Computed values

Ge2Si3 (R-3m) by PBE -> unit cell volume (hexagonal axes) 652.1 Å³, number of formula units Z 6
tetragonal HgZnSSe (P4/mmm, tetragonal) by LDA -> unit cell volume (4 atoms) 76.30 Å³, volume per atom 19.08 Å³
rhombohedral HgCd3Te4 (R3m, rhombohedral) by r2SCAN -> unit cell volume (hexagonal axes, 24 atoms) 848.2 Å³, volume per atom 35.34 Å³
cubic Sr2GaNbO6 (Fm-3m, cubic) by r2SCAN -> unit cell volume 491.6 Å³, number of atoms in the cell 40
orthorhombic SiGe (Imm2, orthorhombic) by PET-OMAD-S (machine-learned potential) -> unit cell volume (12 atoms) 254.7 Å³
monoclinic HSbSe2 (C2/m, monoclinic) by rev-vdW-DF2 -> unit cell volume 374.5 Å³, number of formula units Z 4
rhombohedral ScAlO3 (R3m, rhombohedral) by PBEsol -> unit cell volume (hexagonal axes, 15 atoms) 150.8 Å³
tetragonal LiTlMgGeSe4 (I-4, tetragonal) by r2SCAN -> unit cell volume 420.0 Å³, number of formula units Z 2
zinc-blende CdS by PBEsol -> unit cell volume (8 atoms) 197.6 Å³
monoclinic Ba2Sn2Hf3ZrO12 (Cm, monoclinic) by PBE -> unit cell volume 593.3 Å³, number of formula units Z 2, volume per atom 14.83 Å³
hexagonal NaICl2 (P6_3/mmc, hexagonal) by optB88-vdW -> unit cell volume (8 atoms) 257.6 Å³, volume per atom 32.21 Å³
Nb4Al2C (Fd-3m) by r2SCAN -> unit cell volume (Z = 16) 1719 Å³
hexagonal HfSe (P6_3/mmc, hexagonal) by LDA -> unit cell volume (4 atoms) 72.83 Å³
Rh (Fm-3m) by SevenNet-0 (machine-learned potential) -> unit cell volume (4 atoms) 57.03 Å³
cubic AlB3P4 (P-43m, cubic) by vdW-DF-C09 -> unit cell volume 112.6 Å³, number of formula units Z 1
orthorhombic WCo5 (Amm2, orthorhombic) by PET-OMat-S (machine-learned potential) -> unit cell volume (Z = 2) 139.2 Å³
hexagonal ScRuAs (P-62m, hexagonal) by r2SCAN -> unit cell volume 145.3 Å³, number of atoms in the cell 9
tetragonal SnGe3C6 (I-4m2, tetragonal) by r2SCAN -> unit cell volume (20 atoms) 229.3 Å³
monoclinic Ga2Se3 by HSE06+D3 -> unit cell volume (20 atoms) 475.4 Å³
Si (P42/mnm) by SCC-DFTB (tight binding) -> unit cell volume (12 atoms) 278.5 Å³, volume per atom 23.21 Å³
monoclinic RbLi3Al4H4 (Pm, monoclinic) by PBEsol -> unit cell volume 236.8 Å³, number of formula units Z 1
cubic InVO2 (Fd-3m, cubic) by PBE+U -> unit cell volume 864.0 Å³, number of formula units Z 16
PbGeO3 (R32) by PBE -> unit cell volume (hexagonal axes) 403.7 Å³, number of formula units Z 6
tetragonal RbCaS (P4/nmm, tetragonal) by r2SCAN -> unit cell volume 326.8 Å³, number of formula units Z 2